formula; space group; theory; result
wurtsalt ZnZrN2; P3m1, #156; BSE on r2SCAN; "X-ray linear dichroism (XLD) at the nitrogen K edge 2.00 Mb; E_CBM − E_peak for the first N K-edge XANES peak (BSE) 0.5 eV"
Ba3Ti2VO8; P-3m1, #164; DFT-HSE06; largest unsigned sphere-projected magnetic moment among vanadium sites 2.20 Bohr magnetons